Computed values

At the r2SCAN with HSE06 band edges level, a native aluminum interstitial in mullite-type Al4Bi2O9 (remark: further charges may be stable) shows a zero-phonon line energy E_ZPL for capture of a hole by the defect with charge +2 of 2.74 eV, a Franck–Condon relaxation energy on hole trapping by the +2 charge state of 1.22 eV, a photoluminescence peak energy for radiative recombination of a valence-band hole with the defect in charge state +2 of 1.52 eV and a luminescence band width at room temperature for capture of a hole by the defect with charge +2 of 0.67 eV. According to vdW-DF-cx, intermetallic CaPtCuGa2(1 0 0) surface (I-4m2) (8.2 Å thick film) has a vacuum work function of 3.4 eV. At the r2SCAN+rVV10 level, Ag2BaGeS2Se2 (C2) shows a hole effective mass along the b axis of 0.41 m_0, a hole effective mass m_h* at 8° from [001] of 0.42 m_0 and an effective hole mass along a direction tilted 8° from the normal to the b–c plane of 0.85 m_0. According to r²SCAN, GeMg2O4 (Fddd) has a shear modulus G of 56.0 GPa, a Young's modulus E of 146 GPa, a Poisson ratio of 0.30, a ρ_calc of 3.96 g/cm3, a bulk modulus of elasticity of 119 GPa and a universal anisotropy factor A_U of 1.7. In the lab, GeMg2O4 (olivine, Pnma) shows a density of 4.029 g/cm³ (single crystal, 298 K) and a bulk modulus of 122.6 GPa (298 K). In the lab, GeMg2O4 (spinel, Fd-3m) shows a shear modulus of 110 GPa (single crystal, 298 K). According to BLYP, Mn2O3 (Pbca) has a calculated band gap of 0.3 eV. When Mn2O3 (ζ, perovskite, P-1) is measured, the band gap is 0.45 eV (direct). According to r²SCAN, intermetallic CaPtSn2 (Cmcm) has a shear modulus G of 28.3 GPa, a Young's modulus E of 75.1 GPa, a Poisson ratio of 0.33, a ρ_calc of 8.48 g/cm3, a bulk modulus of elasticity of 69.8 GPa and a universal anisotropy factor A_U of 1.3. According to r²SCAN, intermetallic ScHfRuCu (P4mm) has an EFG V_zz (Cu) of 0.29 ×10²¹ V/m², a Cu quadrupolar asymmetry parameter η_Q of 0.00, a magnitude of e²qQ/h at the Cu site of 1.54 MHz and a Cu NQR frequency ν_NQR (highest line) of 0.768 MHz. According to r²SCAN, Be3HgTe4 (P-43m) (+3% biaxial strain in the (110) plane, other dimensions held) has a lowest zone-centre optic mode frequency (negative when imaginary) of 51.85 1/cm. According to r²SCAN, intermetallic Fe3Pd (Fm-3m) has an elastic stiffness C11 of 234 GPa, an elastic stiffness C12 of 151 GPa and an elastic stiffness C44 of 93.5 GPa. According to r2SCAN+rVV10, the strontium lanthanum gold telluride SrLaAuTe3 (Pnma) has an occupied Te 5s band centre relative to the VBM of -10.85 eV, a per-atom electron population of the occupied Te(5p) states of 4.8 and an occupied Te 5p band centre relative to the VBM of -2.30 eV. According to HSE, indium-site gallium next to an indium-site vacancy in cubic In2O3 (remark: Ga_In–v_In(+2) can rearrange into a lower defect; the host may rearrange around Ga_In–v_In(+2); the host may rearrange around Ga_In–v_In(+1)) has a transition level ε(+1/+2) measured from the VBM of 0.55 eV and a transition level ε(+1/+2) measured down from the CBM of 2.05 eV. According to r2SCAN+D3(BJ)-ATM+SOC, the (100) surface of ZrTi3V2C6 (C2/m) (13.7 Å film) has a DOS near E_F (about ±0.2 eV) of 0.387 states/eV per atom. According to r²SCAN, Ti2MnCoIr2Al2 (P-4m2) has a relative change in magnetic moment per unit volumetric strain, (dM/M)/(dV/V) of 1.09 and a bulk modulus of elasticity of 176 GPa. At the r2SCAN+rVV10 level, P2Ru2Se (P21) (remark: the magnetic order is undecided) shows a largest atom-resolved magnetic moment of 0.11 Bohr magnetons, an absolute DOS spin polarization at E_F of 7 % and a magnetic energy difference ΔE = E_other − E_FM (lowest-energy other order) of 1 meV per magnetic atom. At the SOGGA level, intermetallic Pd5Cu4 (I4/mmm) (remark: doubtful: it includes the strain energy of another functional's geometry) shows an E_form of -0.1 eV/atom. At the r2SCAN + spin-orbit coupling level, holes in Ag6TeO6 (R-3) (remark: The undoped crystal's own electrons and holes change the coefficient by 10 μV/K or more up to 10¹⁹ per cm³ at 600 K and up to 10²⁰ at 900 K, and the second set's often at heavier doping and lower temperature too. Those values, of which some even have their sign reversed, hang on the gap, and on giving electrons and holes the same relaxation time. r2SCAN usually makes a gap too narrow. HSE06 gives these bands a gap of 1.20 eV) shows a (S²σ/τ)_max at room temperature of 27 ×10¹⁰ W/(m K² s), a (S²σ/τ)_max at T = 600 K of 36 ×10¹⁰ W/(m K² s) and a (S²σ/τ)_max at T = 900 K of 38 ×10¹⁰ W/(m K² s). According to r2SCAN+U, Cs2UBr6Cl (R-3) has a distance between the nearest uranium and bromine atoms of 2.70 angstrom and a distance between the nearest cesium and chlorine atoms of 3.23 angstrom. At the r2SCAN+U level, the iron tantalum oxide FeTaO4 (P2/c) shows a lowest antisite pair formation energy of 0.86 eV. At the GGA-PBEsol level, the manganese nitride Mn3N (P6322) (remark: not the ground state) shows a lowest zone-centre optic mode frequency (negative when imaginary) of 153.0 1/cm. At the r²SCAN level, AlO(OH) (Pmn21) shows a formation energy relative to the convex hull of 26 meV atom⁻¹, a crystal binding energy relative to isolated atoms of 5.37 eV/atom and a ρ_calc of 3.53 g/cm3. In experiments on it, the density is 3.533 g/cm³ (δ). At the GGA-PBEsol level, the tantalum vanadium carbide TaV2C (Cmcm) shows a lowest zone-centre optic mode frequency (negative when imaginary) of 133.7 1/cm. At the r²SCAN level, O2Si(1 1 0) surface (Cc) (outermost layer O, subsurface SiO, from the bulk band edges) shows a surface electron affinity of 3.6 eV. As measured, O2Si (amorphous) has a surface electron affinity of 0.9 eV (298 K). According to r2SCAN+rVV10 with HSE06 band edges, the lithium(110) [Im-3m]/Sr3GeO(100) [Pnma] contact (remark: this method failed a lab check: a barrier's change between two metals on one substrate) has an n-type barrier height of 0.374 eV and a p-type barrier height of 0.284 eV. At the r²SCAN level, intermetallic BaMg3Pt2 (C2/m) shows a volume-normalized absorption cross section of a small nanosphere in water (400–700 nm) of 28 μm²/μm³ and a volume-normalized absorption cross section of a small nanosphere in water (700–1350 nm) of 4.9 μm²/μm³.